DFT results

triclinic CsRb2WCl8 in P-1, #2 by r2SCAN+U+rVV10 => net moment 0.0 μB per atom
GaMo4S8 in F-43m by B3LYP => net moment 0.1 μB per atom
monoclinic TiMoS3 in P21/m, #11 by r2SCAN => net moment 0.0 μB per atom
orthorhombic Ti3NbC4 in Cmmm, #65 by r2SCAN => net moment 0.0 μB per atom